Ba2O3Pb (space group P-1) | r2SCAN meta-GGA | entropy of lattice vibrations at 50 K: 31.2 J/(mol K) | entropy of lattice vibrations at 100 K: 79.2 J/(mol K) | entropy of lattice vibrations at 200 K: 153.0 J/(mol K) | entropy of lattice vibrations at 298 K: 204.6 J/(mol K) | entropy of lattice vibrations at 600 K: 303.0 J/(mol K) | entropy of lattice vibrations at 1000 K: 378.0 J/(mol K)
Nd2Co3Ge5 (space group Ibam) | r2SCAN meta-GGA | energy above hull (E_hull): 5 meV per atom | total density of states (TDOS) at EF: 0.51 per eV per atom | γ_bare: 12.0 mJ/(mol K²) | theoretical density: 8.14 g/cm^3 | net non-4f magnetic moment: 0.91 μB per formula unit
CuV2 (space group Fmmm) | PBEsol+DMFT | electronic specific-heat coefficient γ: 7.545 mJ/(mol K²)
CuGa4La (space group Cmcm) | r2SCAN meta-GGA | energy above hull (E_hull): 81 meV per atom | E_coh per atom: 3.65 eV per atom | total density of states (TDOS) at EF: 0.33 per eV per atom | γ_bare: 4.68 mJ/(mol K²) | theoretical density: 7.09 g/cm^3
AlRuSc (space group Imma) | r2SCAN meta-GGA | energy above hull (E_hull): 42 meV per atom | E_coh per atom: 5.29 eV per atom | total density of states (TDOS) at EF: 0.50 per eV per atom | γ_bare: 3.54 mJ/(mol K²) | theoretical density: 5.76 g/cm^3
TbH2 (space group Fm-3m) | r2SCAN meta-GGA | energy above hull (E_hull): 0.0 meV per atom | total density of states (TDOS) at EF: 0.22 per eV per atom | γ_bare: 1.53 mJ/(mol K²) | theoretical density: 7.49 g/cm^3; vs lab value: density = 7.4 g/cm³ (fluorite)
Cu2LiSi (space group Fm-3m), under an applied pressure of 15 GPa | GGA-PBEsol | lowest zone-center optical phonon frequency (negative if imaginary): 182.7 cm^-1 | mean linear thermal expansivity at room temperature: 10.26 10⁻⁶/K | mean Gruneisen parameter ⟨γ⟩ (300 K): 1.702 | Cp at room temperature: 84.68 J/(mol K) | third-law entropy at 298.15 K: 92.24 J/(mol K)
Pd6Si (space group Cmcm) | r2SCAN meta-GGA | energy above hull (E_hull): 44 meV per atom | E_coh per atom: 4.49 eV per atom | total density of states (TDOS) at EF: 0.45 per eV per atom | γ_bare: 7.42 mJ/(mol K²) | theoretical density: 10.71 g/cm^3
B7MoSc3 (space group Cmcm) | r2SCAN meta-GGA | energy above hull (E_hull): 70 meV per atom | E_coh per atom: 6.33 eV per atom | total density of states (TDOS) at EF: 0.14 per eV per atom | γ_bare: 3.6 mJ/(mol K²) | theoretical density: 4.45 g/cm^3
CrNiRu3 (space group P2_1/m) | r2SCAN meta-GGA | energy above hull (E_hull): 72 meV per atom | E_coh per atom: 5.33 eV per atom | total density of states (TDOS) at EF: 0.68 per eV per atom | γ_bare: 8.00 mJ/(mol K²) | theoretical density: 10.75 g/cm^3
AgCuZn2 (space group I-4m2) | r2SCAN meta-GGA | energy above hull (E_hull): 64 meV per atom | E_coh per atom: 2.46 eV per atom | total density of states (TDOS) at EF: 0.22 per eV per atom | γ_bare: 2.12 mJ/(mol K²) | theoretical density: 8.93 g/cm^3
Mg4AgGa3 (space group Pmma) | r2SCAN meta-GGA | energy above hull (E_hull): 47 meV per atom | E_coh per atom: 2.41 eV per atom | total density of states (TDOS) at EF: 0.29 per eV per atom | γ_bare: 5.52 mJ/(mol K²) | theoretical density: 4.67 g/cm^3